Calculated properties

Formula & Symmetry & System & Theory & Result \\
\hline
Au$_2$SrBa$_4$S$_7$O & Cm & - & HSE06 & lowest optical phonon at the zone centre (negative if imaginary) 36.68 cm⁻¹ \\
Ti3Ru & Immm & on the lattice of Zr3Ru & PET-OMat-S (machine-learned potential) & lowest optical phonon at the zone centre (negative if imaginary) 53.16 cm⁻¹ \\
AlOsMn & P4/nmm & +2% uniaxial strain parallel to [100] & HSE06 & lowest optical phonon at the zone centre (negative if imaginary) 126.1 cm⁻¹ \\
PbHfO3 & R3m & - & PBEsol & lowest optical phonon at the zone centre (negative if imaginary) 71.98 cm⁻¹; mean electronic relative permittivity 5.913; long-wavelength refractive index (mean over directions) 2.432; birefringence (extraordinary less ordinary index) -0.045 \\
NbLaBa$_2$O$_6$ & C2/m & -1% uniaxial strain parallel to [100] & HSE06 & lowest optical phonon at the zone centre (negative if imaginary) 65.04 cm⁻¹ \\
La$_2$BaSe$_3$ & P$\bar{3}$m1 & - & PET-MAD-S 1.6 (machine-learned potential) & lowest optical phonon at the zone centre (negative if imaginary) 71.02 cm⁻¹ \\
NbSbS & Immm & - & r2SCAN & lowest optical phonon at the zone centre (negative if imaginary) -104.5 cm⁻¹ \\
PdMg$_2$O$_4$ & Cmmm & - & MACE-MPA-0 (machine-learned potential) & lowest optical phonon at the zone centre (negative if imaginary) 129.2 cm⁻¹ \\